Simulation summary

Task: estimate the r2SCAN result for ZnY2SrO5 (P21/c).
Answer: magnetic moment per formula unit 0.00 μB

Task: estimate the r2SCAN+SOC result for Pt2PdCoN (P4/mmm) (remark: another spin order may be lower).
Answer: net magnetisation 2.25 μB per formula unit

Task: estimate the r2SCAN result for PtTiTe4 (P2/m).
Answer: total magnetic moment per formula unit 0.27 μB

Task: estimate the r2SCAN result for Ti9O17 (Cm).
Answer: net magnetisation 1.63 μB per formula unit

Task: estimate the r2SCAN result for AlZr6Ge (C2).
Answer: net magnetic moment 0.00 μB per formula unit

Task: estimate the HISS result for Pd2Co2GeSi (P4mm) (remark: another spin order may be lower).
Answer: magnetic moment 3.91 μB/formula unit

Task: estimate the r2SCAN+rVV10 result for BiMgBaAs (Imm2).
Answer: net magnetic moment 0.00 μB/formula unit

Q: What does PBEsol+SOC give for VHfF6 (Fm-3m) (remark: other calculations of this phase find no net moment)?
A: The total magnetization per formula unit is 3.00 Bohr magnetons.

Task: estimate the HSE06 result for Al4TiO8 (C2/m).
Answer: magnetic moment 0.00 μB per formula unit

Task: estimate the PBE+U result for HgCo5F12 (Cmmm) (remark: another spin order may be lower).
Answer: net magnetic moment 14.99 μB/formula unit

Q: What does vdW-DF-cx give for PdCo4Mn (P2/m) (remark: another spin order may be lower)?
A: The magnetic moment is 10.42 μB/formula unit.

Q: What does r2SCAN give for AlKS2 (I4/mcm)?
A: The total spin moment is 0.00 μB per formula unit.

Task: estimate the r2SCAN result for FeSbAs (Pmn21).
Answer: magnetic moment per formula unit 0.46 μB

Q: What does r2SCAN+rVV10 give for Rb2Ga12Se13 (P1)?
A: The total spin moment is 0.00 μB/formula unit.

Q: What does r2SCAN give for CsZnAsSe4 (I222)?
A: The total spin moment per formula unit is 0.00 μB.

Task: estimate the r2SCAN+rVV10 result for LuHTe (P-6m2).
Answer: total magnetic moment 0.00 μB per formula unit